Computed values

* Sr2RuGaN (P4/mmm): r²SCAN field gradient Vzz (Sr) -8.80 ×10²¹ V/m², field gradient's asymmetry (Sr) 0.49, quadrupole coupling size (Sr) 64.9 MHz, highest NQR line (Sr) 10.6 MHz, field gradient Vzz (Ru) -18.2 ×10²¹ V/m², field gradient's asymmetry (Ru) 0.00